Q: What does MS-PBEl give for LaScCS (R3m)?
A: The cell volume V (hexagonal axes) is 232.9 Å³ and the number of atoms in the cell is 12.

Q: What does PBE give for magnesium tungsten oxide (Imm2)?
A: The cell volume V is 1102 Å³ and the number of atoms in the cell is 36.